## La5Ag2Sb (lanthanum silver antimonide) (space group I4/mcm, tetragonal)
DFT (r2SCAN) results
cell volume V: 994.9 Å³
number of atoms in the cell: 32